Calculated properties

Within r²SCAN, MgHg2 (I4/mmm, No. 139) is found to have a mean on-site force constant Φ_ii of Mg of 36 N/m and a mean on-site force constant Φ_ii of Hg of 53 N/m. Ti3Ni4Bi2Sb2 (I-42m, No. 121) was studied in r²SCAN, where its E above hull equals 0.0 meV atom⁻¹, its E_coh per atom equals 4.33 eV per atom, its density equals 8.29 g/cm^3 and its ΔE_f with SOC equals -0.456 eV per atom. Within r²SCAN, Ca3Pd2Au9 (Immm, No. 71) is found to have an electric field gradient (EFG) V_zz at palladium nuclei of -3.26 ×10²¹ V/m², an EFG asymmetry parameter η at the Pd site of 0.77, a size of the Pd NMR quadrupolar coupling C_Q of 52.0 MHz and a position of the highest-frequency peak in the palladium NQR spectrum of 14.3 MHz. AlAs0.8125P0.1875/Ge on Ge(110) was studied in HSE06 + SOC, where its valence band discontinuity ΔE_v (positive if higher in AlAs0.8125P0.1875) equals -1.339 eV, its theoretical band gap E_g of AlAs0.8125P0.1875 equals 1.987 eV and its theoretical band gap E_g of Ge equals 0.716 eV. CrMn2B6 (Immm) was studied in r²SCAN, where its g(E_F) equals 0.11 per eV per atom. BaMg3Ga (P21/m) was studied in r²SCAN, where its Fermi-level DOS projected onto Ba 5d orbitals (per eV per Ba atom) equals 0.98, its Fermi-level DOS projected onto Ga 4s orbitals (per eV per Ga atom) equals 0.029 and its Fermi-level DOS projected onto Ga 4p orbitals (per eV per Ga atom) equals 0.71. Within r²SCAN, half-Heusler MgPtSn is found to have an electrical resistivity at 300 K of 7.1 uOhm cm. Experimentally, CrS (C2/c) has a formation enthalpy of -155.6 kJ/mol, or -0.8063 eV/atom (monoclinic, 298 K). monoclinic CrS was studied in r2SCAN0, where its formation energy per atom equals -1.21 eV per atom.